DFT results

According to r²SCAN+rVV10, NiIrCa (No. 74) has a cell volume (Z = 4) of 194.0 Å³.